orthorhombic Ru₂FeNb₃Ti₆ (Cmmm) (-1.5% uniaxial strain along [100]) was studied in HSE06, where its atomic volume equals 15.6 A^3/atom.
Within PBEsol, hexagonal AlW₄C₂As (P6̄m2) (remark: without LO-TO splitting) is found to have a maximum zone-center phonon frequency (no LO-TO splitting) of 641 cm^-1.
Within PBEsol, orthorhombic Bi₂Al₂Y₅ (Cmce) is found to have a D_calc of 6.19 g/cm³, an energy relative to competing phases of 12 meV atom⁻¹ and a density of states at the Fermi energy of 0.82 per eV per atom.
orthorhombic TiCuLaBaO₆ (Pmma) was studied in r2SCAN, where its splitting between the top valence band and the next same-spin band equals 0.00 eV.
orthorhombic Cu₂La₂O₅ (Pbam) (+1.6% biaxial strain in the (100) plane) was studied in HSE06, where its average DOS within approximately ±0.4 eV of the Fermi level equals 0.172 states/eV per atom, its total energy per atom referenced to zero strain equals 3.060 meV atom⁻¹ and its direction-averaged in-plane stress σ_ip (positive for tension) equals 2.519 GPa.
orthorhombic Cu₁₀SrO₆ (C222) was studied in r2SCAN+U, where its atomic volume equals 14.1 A^3/atom.
a-Ge₀.₀₅Si₀.₁₃As₀.₂₉S₀.₅₃ was studied in r2SCAN+D3 (remark: a learned potential made the glass), where its formation energy equals -0.287 eV atom⁻¹.
Y2GeS5 (P21/c) was studied in r2SCAN, where its Y 4d PDOS per atom integrated over occupied states equals 1.7, its Ge 4s PDOS per atom integrated over occupied states equals 1.2, its germanium 4s band centre (filled states only, valence band top at zero) equals -10.08 eV, its Ge 4p PDOS per atom integrated over occupied states equals 2.2, its S 3p PDOS per atom integrated over occupied states equals 4.7 and its sulfur 3p band centre (filled states only, valence band top at zero) equals -2.25 eV.
Within r2SCAN+U, tetragonal CuGd₂O₄ (I4/mmm) is found to have a shear elastic modulus of 70 GPa and an E of 182 GPa.
Within r2SCAN, tetragonal Tb₂O₂Te (I4/mmm) (remark: 4f levels left out) is found to have a band-gap shift per unit pressure of 15.2 meV/GPa, a calculated hydrostatic deformation potential of the gap (dE_g/dlnV) of -1.31 eV, a calculated dE_g^dir/d ln V of -1.76 eV and a bulk modulus of elasticity of 85.9 GPa.
Within r2SCAN+rVV10, tetragonal Al₂SbTe₄ (P4/nnc) (at 300 K) is found to have a κ_L along a of 1.4 W/(m K), a κ_L along b of 1.4 W/(m K) and a κ_ph ∥ c of 2.5 W/(m K).
Ir2ZnAl (P42/mmc) was studied in rVV10 (remark: doubtful: it includes the strain energy of another functional's geometry), where its formation energy from the elements equals -0.55 eV atom⁻¹.